Calculated properties

formula & symmetry & functional & result \\
\hline
InCo4O8 & F-43m & PBEsol & cell volume V (52 atoms) 539.9 Å³ \\
Ag2NiCo & P-6m2 & SevenNet-l3i5 (machine-learned potential) & cell volume 117.3 Å³; number of atoms in the cell 8 \\
Al3Zr2Hf2 & P6/mmm & PBE & unit cell volume (Z = 1) 137.1 Å³ \\
Cu3Pd2 & C2/m & EAM (force field) & unit cell volume (10 atoms) 131.8 Å³ \\
SnCO4 & C2/m & PBEsol & unit cell volume (24 atoms) 317.4 Å³ \\
zinc orthotellurate (Zn3TeO6) & P2_1/c & r²SCAN & unit cell volume (20 atoms) 210.8 Å³; volume per atom 10.54 Å³ \\
NbRuNiCu & Pmmm & optB88-vdW & cell volume V (4 atoms) 54.38 Å³ \\
ordered Hf0.125Ti0.875Si & Pmmm & LDA & volume of the conventional unit cell 226.8 Å³; number of atoms in the cell 16; volume per atom 14.17 Å³ \\
TaAgCs2Te4 & Fddd & r2SCAN+rVV10 & volume of the unit cell 2574 Å³; number of atoms in the cell 64 \\
ordered Cd0.75Mg0.25S & Amm2 & PBEsol & volume of the unit cell (16 atoms) 386.4 Å³ \\
W3Rh5 & Amm2 & PBEsol & volume of the unit cell (Z = 2) 226.6 Å³ \\
Pd9Rb3Ge4Si2 & Imma & r²SCAN & unit cell volume (72 atoms) 1373 Å³; volume per atom 19.07 Å³ \\
BaSrS2O6 & R-3 & r²SCAN & cell volume V (hexagonal axes) 509.4 Å³; number of formula units Z 3 \\
AgPtY & Cmcm & r2SCAN+SOC & cell volume 244.2 Å³; number of formula units Z 4; volume per atom 20.35 Å³ \\
ZnMgSSe & R3m & PBE & unit cell volume (hexagonal axes, 12 atoms) 285.4 Å³ \\
hcp niobium & - & SevenNet-l3i5 (machine-learned potential) & unit cell volume 37.95 Å³; number of atoms in the cell 2 \\
diyttrium carbide (Y2C) & P-3m1 & r2SCAN-L & unit cell volume 69.05 Å³; number of formula units Z 1; volume per atom 23.02 Å³ \\
V2AuScO7 & C2 & PBEsol & unit cell volume 298.7 Å³; number of atoms in the cell 22; volume per atom 13.58 Å³ \\
IrNiSi2 & Pmn21 & PET-OMat-S (machine-learned potential) & unit cell volume 108.3 Å³; number of formula units Z 2 \\
Al2Ir2FeCrTi2 & P-4m2 & r²SCAN & cell volume (8 atoms) 111.1 Å³; volume per atom 13.89 Å³ \\
C15 Zn2Mg & Fd-3m & PBEsol & unit cell volume 381.0 Å³; number of atoms in the cell 24 \\
Yb2AlSi2 & P4/mbm & r²SCAN & unit cell volume (Z = 2) 199.5 Å³ \\
Hf2Cu2Al & P4/mbm & r²SCAN & volume of the conventional unit cell 165.8 Å³; number of formula units Z 2 \\
Zn4CdS4Te & R3m & MACE-MPA-0 (machine-learned potential) & unit cell volume (hexagonal axes) 694.5 Å³; number of atoms in the cell 30 \\